DFT-r2SCAN gives RbPu(SO4)2 (P2/c, monoclinic) a sizes of spin moments (with spin-orbit coupling, Pu) of 4.33 μB.
DFT-r2SCAN predicts that NaCeSe2 (R-3m) has a density of 4.77 g/cm³, an energy above competing phases of -81 meV/atom and a cohesive energy of 4.50 eV/atom.
DFT-r2SCAN predicts that ScRh4PdGa2 (P4/mmm, tetragonal) has an electrons per atom (filled shells, Sc 3d) of 1.8, a band centre from the Fermi level (filled shells, Sc 3d) of -2.82 eV, an electrons per atom (filled shells, Rh 4d) of 8.4, a band centre from the Fermi level (filled shells, Rh 4d) of -2.54 eV, an electrons per atom (filled shells, Pd 4d) of 9.2 and a band centre from the Fermi level (filled shells, Pd 4d) of -3.02 eV.
DFT-HSE06 gives N on C's site next to a vacancy of Si in 3C-SiC (F-43m) a transition level above valence band (+1/0) of 0.10 eV, a transition level below conduction band (+1/0) of 2.13 eV, a transition level above valence band (0/-1) of 1.59 eV and a transition level below conduction band (0/-1) of 0.64 eV.
DFT-r2SCAN gives Li5BiS4 (Immm, orthorhombic) an energy above hull of 53 meV/atom, a cohesive energy of 3.39 eV/atom, a density of 3.23 g/cm³ and a formation energy with spin-orbit coupling of -1.156 eV/atom.
DFT-r2SCAN predicts that Ta5Si3N (P63/mcm, hexagonal) has a field gradient Vzz (Si) of 4.59 ×10²¹ V/m², a field gradient's asymmetry (Si) of 0.53, a field gradient Vzz (N) of -0.86 ×10²¹ V/m², a field gradient's asymmetry (N) of 0.00, a quadrupole coupling size (N) of 0.425 MHz and a highest NQR line (N) of 0.319 MHz.
DFT-r2SCAN predicts that Zr21S8 (I4/m, tetragonal) has an elastic constant (C16) of -10.0 GPa.
DFT-HSE06 predicts that CdZnTe2 (P1, triclinic) has a theoretical widest gap near the Fermi level of 1.776 eV and a theoretical gap between filled and empty levels of 1.776 eV.
DFT-r2SCAN gives In2Se5 (Cc) a band edge's slope at 300 K (valence edge at a fixed lattice) of 0.26 meV/K, a band edge's zero point shift (valence edge at a fixed lattice) of 42 meV and a band edge's shift at 300 K (valence edge at a fixed lattice) of 103 meV.
DFT-PBEsol gives Cd2Mg3ZnTe6 (P1, triclinic) a mean distance from Mg to its 4 nearest neighbours of 2.783 Å.
DFT-r2SCAN gives CaFe2AsN (Cmcm) (remark: metallic, and in good metals electrons carry most of the heat) a bulk over shear modulus of 1.51, a longitudinal sound speed of 6.00 km/s, a transverse sound speed of 3.56 km/s, a mean sound speed of 3.94 km/s, a Debye temperature of 483 K and a minimum lattice thermal conductivity of 1.2 W/(m K).
r2SCAN with HSE06 band edges gives Ga vacancy in LiGaSi2O6 (C2/c) (in the growth that favours it most) (remark: The perfect crystal gains by a distortion that a defect or a carrier set off in another calculation, so it is probably unstable at 0 K, and these numbers are for the undistorted form) a formation energy with Fermi level in mid gap of 3.61 eV.